* α-Al2O3 [R-3c], Ta on Al's site, in the growth that favours it most: r²SCAN with HSE06 band edges defect formation energy ΔHD,q (q = +2, EF = EV) -6.00 eV, defect formation energy ΔHD,q (q = 0, EF = EV) 4.13 eV, defect formation energy ΔHD,q (q = -1, EF = EV) 10.99 eV, defect formation energy ΔHD,q (q = -2, EF = EV) 18.86 eV, defect formation energy ΔHD,q (q = -3, EF = EV) 27.40 eV, defect formation energy ΔHD,q (q = -4, EF = EV) 35.87 eV
* MgTi4Se8 [C2/m, #12]: DFT (r2SCAN) shear modulus 29.4 GPa, Young's modulus E 72.6 GPa, Poisson's ratio ν 0.23, ρ 4.87 g/cm^3, bulk modulus 43.1 GPa, universal anisotropy 0.91
* Cu(SCN)2 [P-1, #2]: r²SCAN+rVV10 shifted to the HSE06 gap long-wavelength refractive index 2.24, optical permittivity ε_opt 5.02, index of refraction n for 589 nm light 2.73, double refraction at long wavelengths 1.093, birefringence value (Δn) at λ = 589 nm 1.986, energy at which direct absorption first reaches 1 per micrometre 2.29 eV
* Fm-3m Pt(111) on Pnma Ru2Si(100): r²SCAN+rVV10 work of separation per unit area 4.50 J/m2, minimum distance across the interface d_min 2.32 angstrom, contact potential 1.01 eV